Simulation summary

With r²SCAN+rVV10, we obtain for SrCaMgP₂ [Cmc2₁] (calculated at 300 K) a median phonon mean free path for heat conduction of 36 nm, a median group speed of heat-conducting phonon modes of 3.0 km/s and a median lifetime of heat-carrying phonons of 11 ps. With r²SCAN, we obtain for Sc₃NbAl₈ [R3m] an EFG tensor eigenvalue Vzz for Nb of 0.27 ×10²¹ V/m², an EFG asymmetry parameter η at the Nb site of 0.00, a Nb quadrupolar coupling magnitude of 2.09 MHz and a Nb NQR frequency ν_NQR (highest line) of 0.349 MHz. Calculations on Ra₂NiWO₆ [Fm3̄m] with r²SCAN+U yield a ΔHf of -2.51 eV/atom. Calculations on the (112̄0) face of RhNiCu₂ [R3̄m] (3.9 Å thick) with PBEsol+DMFT yield a highest long-lived on-site d-electron moment in the paramagnetic (PM) phase of 0.615 μB and a maximum short-time (τ = 0) d-shell moment of 1.241 μB. Calculations on CrAuAl₂ [P4/mmm] with r²SCAN yield a bulk modulus of 123 GPa. Calculations on Sc₂Ni₃B₆ [Cmmm] with r²SCAN yield an avg. Bader vol. (Sc) of 9.6 Å³, an avg. Bader vol. (Ni) of 11.1 Å³ and an avg. Bader vol. (B) of 8.8 Å³. Calculations on Al₂₁.₃Mg₁₇Si₄.₃O₅₇.₄ glass with r²SCAN+rVV10 (remark: a learned potential made the glass) yield a density of 2.97 g/cm³. Calculations on Ti₂₇.₁Si₅.₁Ba₁.₇O₆₆.₁ glass with r²SCAN with HSE06's shift (remark: a learned potential made the glass) yield a calculated Tauc band gap of 4.030 eV and a refractive index n at λ = 633 nm of 2.246. Calculations on the (107) surface of MoSi2-type Ti2Pd [I4/mmm] with r²SCAN yield a surface energy γ of 2.07 J/m². Calculations on Zn₅Al₄ [I4/mmm] with r²SCAN yield a Zn 3d electron count per atom (filled states) of 10, a DOS-weighted average of E − EF over occupied Zn 3d states of -7.95 eV, an Al 3p electron count per atom (filled states) of 2.8 and a DOS-weighted average of E − EF over occupied Al 3p states of -4.45 eV. Calculations on Sc₃P₂Se [P6₃/mmc] with r²SCAN yield a bulk modulus of 98 GPa. Calculations on Cu2Mn3Cr(PO4)6 [P1] with r²SCAN+U yield a m(Cr) of 2.38 μB.